Simulation summary

## Li<sub>2</sub>SnSe<sub>3</sub>·7H<sub>2</sub>O (P-1, No. 2)
r²SCAN+SOC results
valence spin splitting: 0.00 meV
valence spin splitting coefficient α: 0.00 eV Å
conduction spin splitting: 0.00 meV
conduction spin splitting coefficient α: 0.00 eV Å

## CsLiHgTe2 (I-4m2)
DFT-LDA results
elastic constant C13: 16.82 GPa
elastic constant C33: 34.94 GPa
elastic constant C44: 13.70 GPa
Poisson's ratio (Hill average): 0.267
longitudinal speed of sound in a polycrystal: 2.604 km/s
transverse speed of sound in a polycrystal: 1.468 km/s

## B1 Ni1 O4 Pb1 (Pnma, No. 62)
r²SCAN+U results
bulk modulus: 74 GPa

## Al1 Cu4 In1 S6 (Cm, No. 8)
HISS results
computed band gap: 0.0 eV

## Au1 Zr3 (Pm-3n, No. 223), on the lattice of Ti3Au
HSE06 hybrid DFT results
computed band gap: 0.0 eV

## Pb3 S4 Zn1 (R-3m, No. 166)
r2SCAN meta-GGA results
electron effective mass: 0.28 electron masses

## NaC<sub>3</sub>O<sub>3</sub>N<sub>3</sub>H<sub>3</sub>Cl (P6<sub>3</sub>/mmc, No. 194)
r2SCAN meta-GGA results
energy above hull: 0.0 meV/atom
cohesive energy: 4.82 eV/atom
density: 1.92 g/cm³

## Ga2Te3 (Cc)
r2SCAN meta-GGA results
remark: without LO-TO splitting
highest zone-center phonon: 233 cm⁻¹

## Pt<sub>5</sub>Ga<sub>3</sub>/6H-SiC(0001) stack
r2SCAN meta-GGA results
interface energy: 0.79 J/m²

## Ga4 Ir1 La2 Pt3 (P-4m2, No. 115)
r2SCAN meta-GGA results
reflectance (450 nm): 49 %
reflectance (550 nm): 52 %
reflectance (633 nm): 52 %
reflectance (650 nm): 53 %

## Ag5 F6 K1 (C2/m, No. 12)
r²SCAN shifted to the HSE06 gap results
refractive index at long wavelengths: 1.81
electronic permittivity: 3.29
refractive index at 589 nm: 1.88
birefringence at long wavelengths: 0.024
birefringence at 589 nm: 0.026
onset of direct absorption at 1 per μm: 2.76 eV

## K2Ag2ZrSe4 (C222)
r²SCAN+rVV10 results
elastic constant (C11): 54.3 GPa
elastic constant (C12): 14.7 GPa
elastic constant (C13): 14.0 GPa
elastic constant (C22): 44.7 GPa
elastic constant (C23): 14.3 GPa
elastic constant (C33): 55.8 GPa

## Ca2 Mo1 Ni1 O6 (R3, No. 146)
r²SCAN+U results
largest atomic moment: 1.66 μB
magnetisation: 0.00 T
lead of parallel spins over the best other order: -2 meV per magnetic atom

## Mg8Cd7Sn16GeP32 (P-4)
HSEsol results
volume: 25 Å³ per atom

## S3 Ti1 (Cmcm, No. 63), mobile electrons
HSE06+SOC results
Seebeck coefficient at 900 K (doping 1e+18 per cm³): -575 μV/K
Seebeck coefficient at 900 K (doping 1e+19 per cm³): -456 μV/K
Seebeck coefficient at 900 K (doping 1e+20 per cm³): -263 μV/K
Seebeck coefficient at 900 K (doping 1e+21 per cm³): -108 μV/K

## Al1 F6 Li1 Mg1 (P312, No. 149)
r2SCAN meta-GGA results
shear modulus: 60 GPa
Young's modulus: 148 GPa

## β-Ga<sub>2</sub>O<sub>3</sub> (C2/m, No. 12), defect pair of a lithium-on-gallium substitution and a lithium-on-gallium substitution
HSE06 hybrid DFT results
remark: Li_Ga–Li_Ga(-4) may not be converged
transition level above valence band (-3/-4): 2.97 eV
transition level below conduction band (-3/-4): 1.22 eV

## Ga1 Rh2 W1 (P4/mmm, No. 123)
r2SCAN meta-GGA results
interband ε2 (0.5 eV): 19
interband ε2 (0.75 eV): 26
interband ε2 (1 eV): 31
interband ε2 (1.25 eV): 32
interband ε2 (1.5 eV): 33
interband ε2 (2 eV): 28

## L21 Ru<sub>2</sub>MnGe (110) surface, Ru<sub>2</sub>MnGe termination above Ru<sub>2</sub>MnGe
r2SCAN meta-GGA results
work function: 4.6 eV

## Ba1 Se4 Sn2 Sr1 (P2/m, No. 10)
optB88-vdW results
remark: doubtful
hole mass (harmonic mean over directions): 0.301 m_e

## Ge2 Ir1 Ru1 Y1 (I-4m2, No. 119)
r2SCAN meta-GGA results
elastic constant (C11): 266 GPa
elastic constant (C12): 117 GPa
elastic constant (C13): 99.3 GPa
elastic constant (C33): 254 GPa
elastic constant (C44): 73.2 GPa
elastic constant (C66): 107 GPa

## Al1 As2 Ba1 Mn1 Ni2 (I4/mmm, No. 139)
r2SCAN meta-GGA results
magnetic moment: 0.0 μB per atom

## Hf3 Pt12 Sn1 (P4/mmm, No. 123)
r2SCAN meta-GGA results
plasma frequency: 1.59 eV
rms Fermi velocity: 3.59 ×10⁵ m/s
resistivity times mean free path: 79.2 ×10⁻¹⁶ Ω m²
lowest plasma frequency: 0.81 eV
highest plasma frequency: 1.86 eV
resistivity times mean free path along best axis: 58.9 ×10⁻¹⁶ Ω m²

## ZnFeSe2 (P-4m2)
rVV10 results
remark: not the ground state
lowest optical phonon at the zone centre (negative if imaginary): 75.18 cm⁻¹